First-principles data

Formula	Space group	Theory	Remark	Total spin moment per formula unit [μB]
Al1 Cr1 F1 O4	C2/c	r2SCAN+rVV10	-	0.00
alpha-V2O5	Pmmn	r2SCAN	-	0.00
CsCrVF5	Imma	r2SCAN+U	the magnetic order is undecided	3.00
F6 Nb1 V1	Fm-3m	PBEsol	not the ground state	2.00
Ca2 Cu1 H5	Ama2	r2SCAN+rVV10	-	0.00
OsB	P-6m2	r2SCAN	-	0.00
Mn2 Pd1 Te4	Fd-3m	r2SCAN+rVV10	-	6.48
Ag1 Co1	P-6m2	PBEsol	another spin order may be lower	1.77
Al3 Cr1 Ni2	P4/mmm	BEEF-vdW	not the ground state	0.00
Mg2 N1 Nb1 O5 Ti1	P-1	r2SCAN	-	0.00
In1 Na1 Te2	I4/mcm	r2SCAN	-	0.00
Cl3 Cs1 Si1	R3m	r2SCAN+rVV10	-	0.00
Cd3 Cl4 F4 Hg1	P-3m1	HSE06+D3	-	0.00
Cs1 Li1 Mn2 P2	P4/nmm	HSE06+D3	-	0.00
rhombohedral CrCl3	R-3	LDA (VWN)+U	-	3.0
Ni25Si9	P-3	r2SCAN	-	0.00
Cs4Cr2O5	C2/c	PBE+U	-	0.00
Ba4 O12 Ta1 V3	Immm	r2SCAN	the magnetic order is undecided	0.00
Al2 Li1 P1 S2	Pnnm	r2SCAN	-	0.00
BaTe2	I4/mcm	r2SCAN+rVV10	-	0.00
Na2 O6 Os1 Sn1	R3	r2SCAN	the magnetic order is undecided	0.00
FeAl	Pm-3m	PBEsol	-	0.7
α-GaO(OH)	-	r2SCAN+rVV10	-	0.00
Al1 Co2 Ir1	P4/mmm	r2SCAN	another spin order may be lower	3.46